First-principles data

cubic Ca₃GaO [Pm-3m]
functional: DFT-HSE06
cell volume: 110.4 Å³
number of formula units Z: 1